Calculations on Mg2PSe in R3m, No. 160 with r²SCAN yield an isochoric molar heat capacity at 50 K of 21.6 J/(mol K), an isochoric molar heat capacity at 100 K of 54.8 J/(mol K), an isochoric molar heat capacity at 200 K of 82.8 J/(mol K), an isochoric molar heat capacity at 298 K of 91.2 J/(mol K), an isochoric molar heat capacity at 600 K of 97.6 J/(mol K) and an isochoric molar heat capacity at 1000 K of 98.8 J/(mol K).
Calculations on NaEr(SO4)2 in P21/m with r²SCAN yield an isochoric molar heat capacity at 50 K of 42 J/(mol K), an isochoric molar heat capacity at 100 K of 98 J/(mol K), an isochoric molar heat capacity at 200 K of 160 J/(mol K), an isochoric molar heat capacity at 298 K of 197 J/(mol K), an isochoric molar heat capacity at 600 K of 257 J/(mol K) and an isochoric molar heat capacity at 1000 K of 282 J/(mol K).
With r2SCAN+rVV10, we obtain for CdAs2 in P41212, No. 92 an isochoric molar heat capacity at 50 K of 28.2 J/(mol K), an isochoric molar heat capacity at 100 K of 50.7 J/(mol K), an isochoric molar heat capacity at 200 K of 66.6 J/(mol K), an isochoric molar heat capacity at 298 K of 70.8 J/(mol K), an isochoric molar heat capacity at 600 K of 73.8 J/(mol K) and an isochoric molar heat capacity at 1000 K of 74.4 J/(mol K).
With r²SCAN, we obtain for TmRuSi in Pnma, No. 62 an isochoric molar heat capacity at 50 K of 20.7 J/(mol K), an isochoric molar heat capacity at 100 K of 44.1 J/(mol K), an isochoric molar heat capacity at 200 K of 63.0 J/(mol K), an isochoric molar heat capacity at 298 K of 69.0 J/(mol K), an isochoric molar heat capacity at 600 K of 73.2 J/(mol K) and an isochoric molar heat capacity at 1000 K of 74.4 J/(mol K).
Calculations on Y2ZnTiO6 in R3 with r²SCAN yield an isochoric molar heat capacity at 50 K of 28 J/(mol K), an isochoric molar heat capacity at 100 K of 79 J/(mol K), an isochoric molar heat capacity at 200 K of 157 J/(mol K), an isochoric molar heat capacity at 298 K of 196 J/(mol K), an isochoric molar heat capacity at 600 K of 234 J/(mol K) and an isochoric molar heat capacity at 1000 K of 243 J/(mol K).
With r²SCAN, we obtain for EuCoOS in P63mc, No. 186 an isochoric molar heat capacity at 50 K of 23.6 J/(mol K), an isochoric molar heat capacity at 100 K of 50.0 J/(mol K), an isochoric molar heat capacity at 200 K of 77.6 J/(mol K), an isochoric molar heat capacity at 298 K of 88.0 J/(mol K), an isochoric molar heat capacity at 600 K of 96.4 J/(mol K) and an isochoric molar heat capacity at 1000 K of 98.4 J/(mol K).
Calculations on C2H3KN8O2 in P-1, No. 2 with r2SCAN+rVV10 yield an isochoric molar heat capacity at 50 K of 43 J/(mol K), an isochoric molar heat capacity at 100 K of 91 J/(mol K), an isochoric molar heat capacity at 200 K of 142 J/(mol K), an isochoric molar heat capacity at 298 K of 186 J/(mol K), an isochoric molar heat capacity at 600 K of 282 J/(mol K) and an isochoric molar heat capacity at 1000 K of 336 J/(mol K).
Calculations on Ti2In5 in P4/mbm, No. 127 with r²SCAN yield an isochoric molar heat capacity at 50 K of 67.9 J/(mol K), an isochoric molar heat capacity at 100 K of 128.1 J/(mol K), an isochoric molar heat capacity at 200 K of 160.3 J/(mol K), an isochoric molar heat capacity at 298 K of 168.0 J/(mol K), an isochoric molar heat capacity at 600 K of 172.9 J/(mol K) and an isochoric molar heat capacity at 1000 K of 174.3 J/(mol K).
With r²SCAN, we obtain for Zr3AlC in Cmcm an isochoric molar heat capacity at 50 K of 20.0 J/(mol K), an isochoric molar heat capacity at 100 K of 57.5 J/(mol K), an isochoric molar heat capacity at 200 K of 93.5 J/(mol K), an isochoric molar heat capacity at 298 K of 108.0 J/(mol K), an isochoric molar heat capacity at 600 K of 120.0 J/(mol K) and an isochoric molar heat capacity at 1000 K of 123.0 J/(mol K).
With r2SCAN+rVV10, we obtain for Sr2HfS4 in Pbam, No. 55 an isochoric molar heat capacity at 50 K of 46.2 J/(mol K), an isochoric molar heat capacity at 100 K of 102.2 J/(mol K), an isochoric molar heat capacity at 200 K of 148.4 J/(mol K), an isochoric molar heat capacity at 298 K of 161.7 J/(mol K), an isochoric molar heat capacity at 600 K of 171.5 J/(mol K) and an isochoric molar heat capacity at 1000 K of 173.6 J/(mol K).
With r2SCAN+rVV10, we obtain for Ca3Se2S in Immm an isochoric molar heat capacity at 50 K of 36.0 J/(mol K), an isochoric molar heat capacity at 100 K of 93.0 J/(mol K), an isochoric molar heat capacity at 200 K of 130.8 J/(mol K), an isochoric molar heat capacity at 298 K of 141.0 J/(mol K), an isochoric molar heat capacity at 600 K of 147.6 J/(mol K) and an isochoric molar heat capacity at 1000 K of 148.8 J/(mol K).
With r²SCAN, we obtain for BaB2O4 in R3c, No. 161 an isochoric molar heat capacity at 50 K of 28.7 J/(mol K), an isochoric molar heat capacity at 100 K of 56.0 J/(mol K), an isochoric molar heat capacity at 200 K of 85.4 J/(mol K), an isochoric molar heat capacity at 298 K of 106.4 J/(mol K), an isochoric molar heat capacity at 600 K of 143.5 J/(mol K) and an isochoric molar heat capacity at 1000 K of 161.0 J/(mol K). As measured, it has a heat capacity of 109 J/(mol K) (β, single crystal, 298 K).
Calculations on In3AlN4 in Cm with r²SCAN yield an isochoric molar heat capacity at 50 K of 27.2 J/(mol K), an isochoric molar heat capacity at 100 K of 62.4 J/(mol K), an isochoric molar heat capacity at 200 K of 114.4 J/(mol K), an isochoric molar heat capacity at 298 K of 148.0 J/(mol K), an isochoric molar heat capacity at 600 K of 183.2 J/(mol K) and an isochoric molar heat capacity at 1000 K of 193.6 J/(mol K).
Calculations on Cu2(PO4)F in C2/c, No. 15 with r²SCAN yield an isochoric molar heat capacity at 50 K of 24.8 J/(mol K), an isochoric molar heat capacity at 100 K of 64.8 J/(mol K), an isochoric molar heat capacity at 200 K of 115.2 J/(mol K), an isochoric molar heat capacity at 298 K of 142.4 J/(mol K), an isochoric molar heat capacity at 600 K of 178.4 J/(mol K) and an isochoric molar heat capacity at 1000 K of 191.2 J/(mol K).
With r²SCAN, we obtain for CsMgF3 in Pm-3m an isochoric molar heat capacity at 50 K of 20.5 J/(mol K), an isochoric molar heat capacity at 100 K of 58.5 J/(mol K), an isochoric molar heat capacity at 200 K of 99.0 J/(mol K), an isochoric molar heat capacity at 298 K of 111.5 J/(mol K), an isochoric molar heat capacity at 600 K of 121.5 J/(mol K) and an isochoric molar heat capacity at 1000 K of 123.5 J/(mol K).
With r²SCAN, we obtain for RbInP2O7 in P21/c an isochoric molar heat capacity at 50 K of 45 J/(mol K), an isochoric molar heat capacity at 100 K of 90 J/(mol K), an isochoric molar heat capacity at 200 K of 148 J/(mol K), an isochoric molar heat capacity at 298 K of 185 J/(mol K), an isochoric molar heat capacity at 600 K of 238 J/(mol K) and an isochoric molar heat capacity at 1000 K of 260 J/(mol K).